Sc4TiAl3 (P4/mmm, no. 123) by r²SCAN with spin–orbit coupling → local orbital moment on Ti for spin quantisation along the c axis -0.016 Bohr magnetons
Cr2FeB2 (Immm) by r²SCAN with spin–orbit coupling → m_orb(Fe) for M ∥ b 0.021 Bohr magnetons, μ_orb of Fe (spins ∥ a) 0.015 Bohr magnetons
Mn3IrTe8 (R-3m, no. 166) by r²SCAN with spin–orbit coupling → local orbital moment on Ir for spin quantisation along the c axis 0.034 Bohr magnetons, μ_orb of Mn (spins ∥ a) 0.051 Bohr magnetons
Y3Co2Pd (P4/mmm, no. 123) by r²SCAN with spin–orbit coupling → local orbital moment on Co for spin quantisation along the c axis 0.051 Bohr magnetons, local orbital moment on Pd for spin quantisation along the c axis -0.003 Bohr magnetons, μ_orb of Co (spins ∥ a) 0.054 Bohr magnetons, μ_orb of Pd (spins ∥ a) 0.006 Bohr magnetons
CrMn2Fe (Fm-3m, no. 225) by r²SCAN with spin–orbit coupling → μ_orb of Cr (spins ∥ a) -0.014 Bohr magnetons, μ_orb of Mn (spins ∥ a) 0.007 Bohr magnetons, μ_orb of Fe (spins ∥ a) -0.013 Bohr magnetons
VWCr14 (Cmmm, no. 65) by r²SCAN with spin–orbit coupling → local orbital moment on V for spin quantisation along the c axis -0.027 Bohr magnetons, μ_orb of V (spins ∥ a) -0.022 Bohr magnetons
CaCoCuGe2 (I-4m2) by r²SCAN with spin–orbit coupling → Co orbital moment for magnetization along [110] 0.079 Bohr magnetons
NiIr (P4/nmm, no. 129) by r²SCAN with spin–orbit coupling → local orbital moment on Ni for spin quantisation along the c axis 0.053 Bohr magnetons